Simulation summary

crystal, symmetry, method, remark, result
NaN, "Immm, orthorhombic", DFT-r2SCAN, -, unit cell volume (16 atoms) 232.2 Å³
Ga2NAs, "P3m1, trigonal", HISS, -, unit cell volume 130.4 Å³; number of formula units Z 2
PtAgF4, "C2/m, monoclinic", AM05, -, unit cell volume (12 atoms) 184.5 Å³
Co4Ga4Ge, "R-3m, rhombohedral", DFT-r2SCAN, -, unit cell volume (hexagonal axes) 337.0 Å³; number of formula units Z 3; volume per atom 12.48 Å³
SnTiS2Se2, "P3m1, trigonal", r2SCAN+rVV10, -, unit cell volume 136.9 Å³; number of formula units Z 1
HgZnSeTe, "P3m1, trigonal", PET-OMAD-S+D3(BJ) (machine-learned potential), -, unit cell volume 109.0 Å³; number of formula units Z 1; volume per atom 27.26 Å³
Ba2Sr3LaCa6, I4mm, HSE12s, -, unit cell volume (Z = 2) 1214 Å³
Ca2Mn5Ge3, "I4/mmm, tetragonal", DFT-r2SCAN, -, unit cell volume 361.4 Å³; number of atoms in the cell 20
CrSn2TaO8, "Immm, orthorhombic", MACE-MPA-0 (machine-learned potential), -, unit cell volume (48 atoms) 571.9 Å³; volume per atom 11.91 Å³
Fe9Ga7O24, "P1, triclinic", r2SCAN+U, -, unit cell volume (Z = 1) 420.0 Å³
RbK2ScV2O8, "P-3m1, trigonal", DFT-r2SCAN, -, unit cell volume (14 atoms) 217.3 Å³
TlSr20Au7O32, I-42m, r2SCANh, -, unit cell volume (Z = 2) 1811 Å³
WRu4B7, "P-6m2, hexagonal", DFT-r2SCAN, -, unit cell volume 115.4 Å³; number of formula units Z 1
Sn2Ge3, Imm2, GFN1-xTB (tight binding), -, unit cell volume 548.5 Å³; number of atoms in the cell 20; volume per atom 27.43 Å³
HfZr2Pt4Bi4, "C2, monoclinic", MACE-MPA-0+D3(BJ) (machine-learned potential), -, unit cell volume 536.6 Å³; number of formula units Z 2; volume per atom 24.39 Å³
La3GaO6, "Cmc21, orthorhombic", DFT-HSE06, -, unit cell volume (40 atoms) 629.2 Å³
Mg2RhIr, "Cm, monoclinic", DFT-r2SCAN, -, unit cell volume 122.2 Å³; number of atoms in the cell 8
NbSn2Se2S4, "C2/m, monoclinic", rVV10, -, unit cell volume 433.2 Å³; number of atoms in the cell 18
CaMn2Bi2, "P-3m1, trigonal", DFT-r2SCAN, not the ground state, unit cell volume (Z = 1) 145.0 Å³; volume per atom 29.00 Å³
Ir10CoAu, C2/m, DFT-PBEsol, -, unit cell volume (Z = 2) 336.7 Å³
matlockite-type YOCl, -, DFT-PBE, -, unit cell volume 103.3 Å³; number of atoms in the cell 6
NbMnB4, "P6/mmm, hexagonal", DFT-r2SCAN, -, unit cell volume (6 atoms) 51.48 Å³
Sn3Ge6Se2S4Te3, Cm, PET-OMAD-S (machine-learned potential), -, unit cell volume (36 atoms) 852.8 Å³
TaMo, "Fd-3m, cubic", DFT-HSE06, -, unit cell volume 264.1 Å³; number of atoms in the cell 16